DFT results

Ba3Pd2Al9 [Immm, orthorhombic] by DFT (r2SCAN) => permittivity at 633 nm (ε1) 0.93, permittivity at 633 nm (ε2) 22
TaV4W5 [P4/mmm] by DFT (r2SCAN) => permittivity at 633 nm (ε1) -0.62, permittivity at 633 nm (ε2) 24
La4Ag3Au [Pm, monoclinic] by DFT (r2SCAN) => permittivity at 633 nm (ε1) -8.4, permittivity at 633 nm (ε2) 13
Gd2AuAl6Si4 [R-3m] by DFT (r2SCAN) => permittivity at 633 nm (ε1) 7.9, permittivity at 633 nm (ε2) 19
InSnO2 [R-3m] by DFT (r2SCAN) => permittivity at 633 nm (ε1) -4.7, permittivity at 633 nm (ε2) 1.4
Sr6P3O2 [I4/mmm, tetragonal] by r²SCAN+rVV10 => permittivity at 633 nm (ε1) 4.3, permittivity at 633 nm (ε2) 0.85
Ti2MnGe2 [P4/mbm, tetragonal] by DFT (r2SCAN) => permittivity at 633 nm (ε1) 3.7, permittivity at 633 nm (ε2) 19
HfIrAl5 [P4/mmm] by DFT (r2SCAN) => permittivity at 633 nm (ε1) 0.58, permittivity at 633 nm (ε2) 18